Q: What does DFT (r2SCAN) give for a self-trapped hole (STH) in wurtzite AlAs (remark: no self-trapped carrier was found)?
A: The energy gain of the trapped state over the delocalized state is 0.00 eV.

Q: What does DFT (r2SCAN) give for a self-trapped hole (STH) in CuScHfS$_4$ (space group Imma) (remark: no self-trapped carrier was found)?
A: The energy gain of the trapped state over the delocalized state is 0.00 eV.

Task: estimate the r2SCAN+rVV10 result for a self-trapped hole (STH) in α-GeTe (remark: no self-trapped carrier was found).
Answer: energy gain of the trapped state over the delocalized state 0.00 eV

Task: estimate the DFT (r2SCAN) result for a self-trapped hole in Cu2GaAlSe2S2 (space group C2) (remark: no self-trapped carrier was found).
Answer: energy gain of the trapped state over the delocalized state 0.00 eV

Q: What does DFT (r2SCAN) give for a self-trapped hole (STH) in SrSnTeO$_6$ (space group P312)?
A: The energy gain of the trapped state over the delocalized state is 0.77 eV, the level energy relative to the VBM (E − E$_{VBM}$) is 2.05 eV, the energy cost of the lattice distortion is 1.28 eV and the migration barrier is 0.21 eV.

Task: estimate the DFT (r2SCAN) result for a small electron polaron in SrCuSeF (space group P4/nmm) (remark: no self-trapped carrier was found).
Answer: energy gain of the trapped state over the delocalized state 0.00 eV

Q: What does DFT (r2SCAN) give for a self-trapped hole (STH) in alpha-PbO2-type MgF$_2$?
A: The energy gain of the trapped state over the delocalized state is 1.80 eV, the level energy relative to the VBM (E − E$_{VBM}$) is 4.52 eV and the energy cost of the lattice distortion is 2.72 eV.

Task: estimate the DFT (r2SCAN) result for a small electron polaron in K$_2$LiAlH$_6$ (space group R$\bar{3}$m) (remark: no self-trapped carrier was found).
Answer: energy gain of the trapped state over the delocalized state 0.00 eV

Task: estimate the r2SCAN+rVV10 result for a self-trapped electron in Sb2AsS2 (space group C2/m) (remark: no self-trapped carrier was found).
Answer: energy gain of the trapped state over the delocalized state 0.00 eV

Task: estimate the DFT (r2SCAN) result for a self-trapped electron in orthorhombic ZnSb (space group Pbca) (remark: no self-trapped carrier was found).
Answer: energy gain of the trapped state over the delocalized state 0.00 eV

Q: What does DFT (r2SCAN) give for a self-trapped hole (STH) in ordered GaAs$_{0.25}$P$_{0.75}$ (space group P$\bar{4}$3m) (remark: no self-trapped carrier was found)?
A: The energy gain of the trapped state over the delocalized state is 0.00 eV.

Task: estimate the DFT (r2SCAN) result for a self-trapped electron in chalcopyrite Ga2AsP (space group I-42d) (remark: no self-trapped carrier was found).
Answer: energy gain of the trapped state over the delocalized state 0.00 eV

Q: What does DFT (r2SCAN) give for a self-trapped hole (STH) in monoclinic SrBiO$_3$ (remark: no self-trapped carrier was found)?
A: The energy gain of the trapped state over the delocalized state is 0.00 eV.

Q: What does DFT (r2SCAN) give for a self-trapped hole (STH) in Ba$_2$HfTiO$_6$ (space group P4mm)?
A: The energy gain of the trapped state over the delocalized state is 0.26 eV, the level energy relative to the VBM (E − E$_{VBM}$) is 1.40 eV, the energy cost of the lattice distortion is 1.14 eV and the migration barrier is 0.26 eV.